DFT results

Compound; Space group; Functional; Result
Ni2CaSrAs2; #164; r²SCAN; "product of resistivity and electron mean free path along the least favourable axis 186 ×10⁻¹⁶ Ω m²; current spin polarization -10 %"
ZnRuCa2N; #123; r²SCAN; product of resistivity and electron mean free path along the least favourable axis 26.9 ×10⁻¹⁶ Ω m²
Mo5Fe3N8; #12; r²SCAN; product of resistivity and electron mean free path along the least favourable axis 159 ×10⁻¹⁶ Ω m²
GaV6Si; #38; r²SCAN; product of resistivity and electron mean free path along the least favourable axis 41.2 ×10⁻¹⁶ Ω m²
PtMg3; #194; r²SCAN; product of resistivity and electron mean free path along the least favourable axis 11.4 ×10⁻¹⁶ Ω m²
Ga2Mn4CN; #164; r²SCAN; product of resistivity and electron mean free path along the least favourable axis 158 ×10⁻¹⁶ Ω m²
Pd12La2As7; #147; r²SCAN; product of resistivity and electron mean free path along the least favourable axis 36.0 ×10⁻¹⁶ Ω m²
Zn4Ag4La3; #71; r²SCAN; product of resistivity and electron mean free path along the least favourable axis 17.0 ×10⁻¹⁶ Ω m²
Ir4Ni3V2; #12; r²SCAN; "product of resistivity and electron mean free path along the least favourable axis 13.5 ×10⁻¹⁶ Ω m²; current spin polarization -8 %"
Co5W; #189; r²SCAN; "product of resistivity and electron mean free path along the least favourable axis 10.5 ×10⁻¹⁶ Ω m²; current spin polarization 11 %"
Au6Cu; #166; r²SCAN; product of resistivity and electron mean free path along the least favourable axis 9.16 ×10⁻¹⁶ Ω m²
Ga2Rh3W; #123; r²SCAN; product of resistivity and electron mean free path along the least favourable axis 13.7 ×10⁻¹⁶ Ω m²